| Crystal | Space group | Functional | Unit cell volume [Å³] | Number of formula units Z |
|---|---|---|---|---|
| TiW2NbSi4 | Pmm2 | PBE | 122.1 | 1 |